compound; symmetry; system; functional; remark; result
C18H15AgN4O4; #2; mobile holes (h⁺); HSE06 + spin-orbit coupling; The holes are so heavy that they may hop rather than move in bands, which the calculation assumes; "peak relaxation-time-normalized power factor at room temperature 5.2 ×10¹⁰ W/(m K² s); peak relaxation-time-normalized power factor at 600 K 3.8 ×10¹⁰ W/(m K² s); peak relaxation-time-normalized power factor at 900 K 3.0 ×10¹⁰ W/(m K² s)"
beta-gallium oxide; #12; defect pair of Zr replacing Ga and S replacing O (Zr_Ga–S_O); DFT-r2SCAN; -; "metastable (3+/4+) thermodynamic transition level above the valence band edge -0.26 eV; metastable (2+/3+) thermodynamic transition level above the valence band edge 0.65 eV; metastable (+/2+) thermodynamic transition level above the valence band edge 0.16 eV"
B2 scandium antimonide; -; -; DFT-r2SCAN; -; nearest-neighbour Sc–Sb distance 3.14 Å
Nb2Pd4Pt; #12; -; DFT-r2SCAN; -; "elastic tensor component C44 106 GPa; elastic tensor component C55 74.8 GPa; elastic tensor component C66 102 GPa; elastic tensor component C15 -22.8 GPa; elastic tensor component C25 6.6 GPa; elastic tensor component C35 1.1 GPa"